Formula, Method, Remark, Formation energy [eV per atom]
glassy GaGeAsTeSe (atomic ratio Ga:Ge:As:Te:Se = 12:26:16:12:34), r2SCAN+D3, a learned potential made the glass, -0.154
glassy Al23.5Si15.3La2.5O37N21.7, DFT-r2SCAN, a learned potential made the glass, -2.345
amorphous Al48Ta28Si24 oxide, DFT-r2SCAN, a learned potential made the glass, -3.001
glassy GeSbTe (atomic ratio Ge:Sb:Te = 24:24:52), r2SCAN+D3, a learned potential made the glass, 0.029
glassy Si22.6Al13.8O59.2N4.5, DFT-r2SCAN, a learned potential made the glass, -2.810
glassy Al16.3Si16Ta3.2O64.5, DFT-r2SCAN, a learned potential made the glass, -2.983